* hexagonal diiron phosphide (Fe2P) in P-62m, No. 189: r2SCAN+D4 unit cell volume 97.74 Å³, number of formula units Z 3, volume per atom 10.86 Å³
* SbBr2Cl in Cc: PBE+D3 cell volume (Z = 4) 526.6 Å³
* zinc-blende germanium carbide: r2SCAN+rVV10 conventional cell volume (8 atoms) 96.32 Å³
* CaHfO3 in Pnma: r2SCAN+rVV10 volume of the conventional unit cell 229.4 Å³, number of atoms in the cell 20, volume per atom 11.47 Å³
* cubic TaWCo6 in Fm-3m, No. 225: revTPSS conventional cell volume (32 atoms) 363.2 Å³
* ScReOs in Cmcm: r2SCAN volume of the unit cell 403.2 Å³, number of formula units Z 8, volume per atom 16.80 Å³
* beta-tin Si in I41/amd: PET-OMAD-S (machine-learned potential) conventional cell volume 60.18 Å³, number of atoms in the cell 4
* hexagonal Na2ThP2 in P63/mmc, No. 194: r2SCAN unit cell volume 245.1 Å³, number of formula units Z 2
* trigonal Ba2FeSbO6 in P3m1, No. 156: r2SCAN volume of the unit cell 414.6 Å³, number of atoms in the cell 30
* tetragonal yttrium niobate (YNbO4) in P4/nbm, No. 125: PBEsol conventional cell volume 143.1 Å³, number of formula units Z 2, volume per atom 11.93 Å³
* trigonal RbBaMoF6 in P-31c, No. 163: r2SCAN+U unit-cell volume 342.4 Å³, number of atoms in the cell 18, volume per atom 19.02 Å³
* cubic Pt7Ag in Fm-3m, No. 225: PBEsol volume of the conventional unit cell 484.5 Å³, number of atoms in the cell 32
* tetragonal Pd3GeSi2 in P4/mmm, No. 123: PET-MAD-S 1.6 (machine-learned potential) conventional cell volume (Z = 1) 89.13 Å³
* cubic TaAl2 in Fm-3m, No. 225: PBE cell volume (12 atoms) 245.6 Å³
* TaS2 in P63mc: rev-vdW-DF2 unit cell volume (6 atoms) 116.8 Å³, volume per atom 19.46 Å³
* Ti2P4Se in P-6m2: PBE unit-cell volume (7 atoms) 160.5 Å³